Computed values

HfZrTi2S8 (P2/m) / rev-vdW-DF2 / unit cell volume 245.6 Å³ / number of formula units Z 1
NiCuAs6 (#12) / r²SCAN / volume of the conventional unit cell (Z = 4) 604.2 Å³